Computed values

| formula | symmetry | theory | rms displacement along one axis at 298 K (Li) [Å] | rms displacement along one axis at 298 K (Cu) [Å] | rms displacement along one axis at 298 K (W) [Å] | rms displacement along one axis at 298 K (O) [Å] |
|---|---|---|---|---|---|---|
| Li2CuW2O8 | P-1 | r²SCAN | 0.115 | 0.089 | 0.066 | 0.086 |